Q: What does HSE06 give for Ba3In2NpO9 (P-3m1, #164)?
A: The computed smallest direct band-gap energy E_g,dir is 3.31 eV.

Task: estimate the HSE06 result for Tl2Y2Te3S (P3m1).
Answer: computed smallest direct band-gap energy E_g,dir 2.40 eV, computed band gap in the presence of spin-orbit coupling 0.92 eV and computed lowest direct energy gap with spin–orbit effects 2.19 eV

Task: estimate the PBE0 result for mercurous sulphate (P2/c, #13).
Answer: computed smallest direct band-gap energy E_g,dir 4.95 eV

Q: What does HSE06 give for O8Rb2W (P21/c, #14)?
A: The computed smallest direct band-gap energy E_g,dir is 4.25 eV.